When I-42d SiO2(110) on Fm-3m CdF2(111) is calculated with r2SCAN+rVV10, the minimum atom–atom distance between film and substrate is 1.63 Å.
We ran r2SCAN+rVV10 on Cu2MgSiS4(010) (Pmn2_1) with a TaTe2(20-1) (C2/m) overlayer and found that its minimum atom–atom distance between film and substrate is 2.68 Å and its interface dipole is -0.27 eV.
When CaO(100) (Fm-3m) with a NbAu2(10-10) (P6/mmm) overlayer, fit 2 is calculated with r2SCAN+rVV10, the minimum atom–atom distance between film and substrate is 2.14 Å and the interface dipole is 2.99 eV.
When CrN(100) (Fm-3m) with a Li(110) (Im-3m) overlayer is calculated with r2SCAN+rVV10, the minimum atom–atom distance between film and substrate is 1.93 Å and the interface dipole is -0.68 eV.
When CaMg2Bi2(0001) (P-3m1) with a ScNi2(111) (Fd-3m) overlayer is calculated with r2SCAN+rVV10, the minimum atom–atom distance between film and substrate is 2.80 Å and the interface dipole is 1.57 eV.
We ran r2SCAN+rVV10 on Ag3PO4(100) (P-43n) with a NbN(100) (Fm-3m) overlayer and found that its minimum atom–atom distance between film and substrate is 2.06 Å and its interface dipole is -2.17 eV.
We ran r2SCAN+rVV10 on I-42d ZnSnAs2(100) on P-4m2 AlGaAs2(001) [zincblende (100)], fit 4 and found that its d_min across the interface is 2.40 Å.
When SrBi2Ta2O9(100) (Cmc2_1) with a BaO(100) (Fm-3m) overlayer is calculated with r2SCAN+rVV10, the minimum atom–atom distance between film and substrate is 2.18 Å and the interface dipole is -3.49 eV.
We ran r2SCAN+rVV10 on InI(010) (Cmcm) with a Pb(110) (Fm-3m) overlayer and found that its minimum atom–atom distance between film and substrate is 3.39 Å and its interface dipole is 0.00129 eV.
When Ga2O3(100) (C2/m) with a NbTe4(100) (P4/mcc) overlayer is calculated with r2SCAN+rVV10, the minimum atom–atom distance between film and substrate is 3.09 Å and the interface dipole is -0.39 eV.
When Ba5Sb4(201) (Cmce) with a TmMg(111) (Pm-3m) overlayer is calculated with r2SCAN+rVV10, the minimum atom–atom distance between film and substrate is 3.01 Å and the interface dipole is 0.08 eV.
When AgInSe2(110) (I-42d) with a Co(10-11) (P6_3/mmc) overlayer is calculated with r2SCAN+rVV10, the minimum atom–atom distance between film and substrate is 2.38 Å and the interface dipole is 0.08 eV.
When Pnma IrGe(101) on Fm-3m GeTe(111) is calculated with r2SCAN+rVV10, the minimum atom–atom distance between film and substrate is 2.39 Å and the interface dipole is 0.78 eV.
We ran r2SCAN+rVV10 on RuAl2(111) (Fddd) with a Cu(111) (Fm-3m) overlayer and found that its minimum atom–atom distance between film and substrate is 2.29 Å and its interface dipole is 0.55 eV.
When Ge(100) (Fd-3m) with a GeTe(110) (Fm-3m) overlayer, fit 4 is calculated with r2SCAN+rVV10, the minimum atom–atom distance between film and substrate is 2.52 Å and the interface dipole is -0.0707 eV.
When InTaO4(110) (P2/c) with a TiN(100) (Fm-3m) overlayer is calculated with r2SCAN+rVV10, the minimum atom–atom distance between film and substrate is 1.93 Å and the interface dipole is -1.40 eV.
We ran r2SCAN+rVV10 on K2Te(111) (Fm-3m) with a CuAl2(110) (I4/mcm) overlayer and found that its minimum atom–atom distance between film and substrate is 2.87 Å and its interface dipole is 2.10 eV.
We ran r2SCAN+rVV10 on ZnAs(001) (Pbca) with a ScSb(100) (Fm-3m) overlayer and found that its minimum atom–atom distance between film and substrate is 2.63 Å and its interface dipole is -0.14 eV.
We ran r2SCAN+rVV10 on Bi2O3(11-1) (P2_1/c) with a TiTe2(0001) (P-3m1) overlayer and found that its minimum atom–atom distance between film and substrate is 3.37 Å and its interface dipole is 0.14 eV.
We ran r2SCAN+rVV10 on P41212 SiO2(001) on P63mc CuI(11-20) and found that its minimum atom–atom distance between film and substrate is 1.89 Å.
We ran r2SCAN+rVV10 on Pnma NiGe(001) on R-3m Sb2Te3(0001) and found that its minimum atom–atom distance between film and substrate is 2.66 Å and its interface dipole is 0.23 eV.
We ran r2SCAN+rVV10 on I-43d Sc4C3(110) on Fm-3m HfO2(110) and found that its minimum atom–atom distance between film and substrate is 1.98 Å.
We ran r2SCAN+rVV10 on PbS(100) (Fm-3m) with a Mo5Si3(100) (I4/mcm) overlayer and found that its minimum atom–atom distance between film and substrate is 2.35 Å.
When CuInS2(110) (I-42d) with a ZrRh3(110) (Pm-3m) overlayer is calculated with r2SCAN+rVV10, the minimum atom–atom distance between film and substrate is 2.25 Å and the interface dipole is -0.283 eV.
We ran r2SCAN+rVV10 on La2O3(0001) (P-3m1) with a Pr(0001) (P6_3/mmc) overlayer and found that its minimum atom–atom distance between film and substrate is 2.37 Å and its interface dipole is 1.31 eV.
When CuS(0001) (P6_3/mmc) with an In(101) (I4/mmm) overlayer, fit 2 is calculated with r2SCAN+rVV10, the minimum atom–atom distance between film and substrate is 2.66 Å.
When RbHgF3(110) (Pm-3m) with a Pd2B(010) (Pnnm) overlayer is calculated with r2SCAN+rVV10, the minimum atom–atom distance between film and substrate is 1.39 Å and the interface dipole is -0.78 eV.
We ran r2SCAN+rVV10 on Ba3TiS5(001) (I4/mcm) with an Os(10-10) (P6_3/mmc) overlayer and found that its minimum atom–atom distance between film and substrate is 2.35 Å and its interface dipole is 0.64 eV.
When Gd2Ti2O7(110) (Fd-3m) with an YPt3(110) (Pm-3m) overlayer is calculated with r2SCAN+rVV10, the minimum atom–atom distance between film and substrate is 2.10 Å and the interface dipole is 1.04 eV.
When Al(111) (Fm-3m) with a LaPt2(111) (Fd-3m) overlayer is calculated with r2SCAN+rVV10, the minimum atom–atom distance between film and substrate is 2.48 Å.
We ran r2SCAN+rVV10 on Cmcm ScSi(111) on I41/amd ZrSiO4(110) and found that its minimum atom–atom distance between film and substrate is 1.85 Å and its interface dipole is 0.03 eV.
We ran r2SCAN+rVV10 on P4/mmm TiAl(101) on Cm AlGa3N4(010) [wurtzite (11-20)] and found that its minimum atom–atom distance between film and substrate is 1.96 Å and its interface dipole is -0.01 eV.